First-principles data

With r²SCAN, we obtain for MgCd3Zn2Te2Se4 [Cm, no. 8] a conventional cell volume of 680.4 Å³ and a number of formula units Z of 2.
With r2SCAN+rVV10, we obtain for the copper mercury gallium telluride CuHg2GaTe4 [I-4, no. 82] a conventional cell volume (16 atoms) of 488.3 Å³ and a volume per atom of 30.52 Å³.
Calculations on the indium aluminum fluoride InAlF4 [P4/mbm, no. 127] with r2SCAN+rVV10 yield a conventional cell volume (12 atoms) of 160.9 Å³.
With r2SCAN+rVV10, we obtain for Na2GeS3 [P2_1/c, no. 14] a conventional cell volume of 546.5 Å³ and a number of atoms in the cell of 24.